Calculated properties

PPbSi (space group P3̄m1) by optB86b-vdW -> ρ 6.16 g/cm3, energy relative to competing phases 42 meV/atom, Fermi-level density of states 0.24 per eV per atom